First-principles data

When Cu2CdSiSe4 [I-42m] is calculated with r2SCAN meta-GGA, the density is 5.41 g/cm³, the energy above competing phases is -2 meV/atom and the cohesive energy is 3.43 eV/atom.
When triclinic GeW2S6 [P-1, no. 2] is calculated with r2SCAN+rVV10, the density is 5.23 g/cm³, the energy above competing phases is 33 meV/atom and the cohesive energy is 5.08 eV/atom.
When As-Te-S glass (37 at.% Te and 19 at.% S, balance As) is calculated with r2SCAN+rVV10 (remark: a learned potential made the glass), the density is 4.765 g/cm³, the Young's modulus is 19.947 GPa, the mean coordination is 2.470, the mean bond length is 2.529 Å and the formation energy is 0.058 eV/atom.
We ran r2SCAN+rVV10 on Ga2Al2SiSb2Te [C2] and found that its density is 4.49 g/cm³ and its cohesive energy is 3.50 eV/atom.
We ran DFT (PBEsol) on monoclinic Ta4NbV2 [P21/m, no. 11] and found that its density is 13.36 g/cm³, its mean distance to the nearest neighbour is 2.701 Å, its lattice constant a is 6.951 Å, its lattice constant b is 4.522 Å, its lattice constant c is 7.844 Å and its β of the conventional cell is 112.1 °.
When orthorhombic Cr4SiB4 [Immm, no. 71] is calculated with DFT (PBEsol), the density is 6.10 g/cm³, the energy above competing phases is 17 meV/atom and the states at Fermi level is 0.45 per eV per atom.
When Cs2Zn7CdP2As4 [Fmm2] is calculated with r2SCAN meta-GGA, the density is 5.349 g/cm³, the mean distance to the nearest neighbour is 2.657 Å, the lattice constant a is 8.330 Å, the lattice constant b is 8.407 Å, the lattice constant c is 21.23 Å and the mean distance from Zn to its 4 nearest neighbours is 2.549 Å.
We ran r2SCAN meta-GGA on triclinic K2Nb3SbO11 [P-1, no. 2] and found that its density is 5.12 g/cm³ and its cohesive energy is 5.76 eV/atom.
We ran r2SCAN meta-GGA on Fe7Co [Im-3m] and found that its density is 8.08 g/cm³, its energy above competing phases is 7 meV/atom, its cohesive energy is 4.73 eV/atom and its states at Fermi level is 0.75 per eV per atom.
We ran r2SCAN+rVV10 on amorphous As34S34Se32 (remark: a learned potential made the glass) and found that its density is 3.68 g/cm³.
We ran r2SCAN meta-GGA on NaLiInBi [P4/nmm] and found that its density is 5.89 g/cm³, its energy above competing phases is 54 meV/atom, its cohesive energy is 2.21 eV/atom and its states at Fermi level is 0.03 per eV per atom.
We ran r2SCAN+rVV10 on monoclinic Ba8NiCu2 [C2/m, no. 12] and found that its density is 4.04 g/cm³.
When hexagonal Zr5AlPb3 [P63/mcm, no. 193] is calculated with r2SCAN meta-GGA, the density is 9.15 g/cm³, the energy above competing phases is -26 meV/atom, the cohesive energy is 4.95 eV/atom and the states at Fermi level is 0.63 per eV per atom.
We ran r2SCAN meta-GGA on orthorhombic HfMoSi2 [Pbam, no. 55] and found that its density is 8.62 g/cm³, its cohesive energy is 5.93 eV/atom and its states at Fermi level is 0.391 per eV per atom.
When Ag2TeF6 [P42/mnm] is calculated with r2SCAN+rVV10, the density is 5.03 g/cm³, the energy above competing phases is 114 meV/atom and the cohesive energy is 3.27 eV/atom.